Simulation summary

Calculations on Mg$_{Hf}$–Ga$_{Hf}$ in ordered Hf$_{0.5}$Zr$_{0.5}$O$_{2}$ (Pc) (an ordered alloy) with HSE06 (remark: some electrons of Ga_Hf–Mg_Hf(-5) may be the host's own; Ga_Hf–Mg_Hf(-5) may not be converged; the host may rearrange around Ga_Hf–Mg_Hf(-5); shallow levels aren't counted) yield a min. stable charge state of -5 e.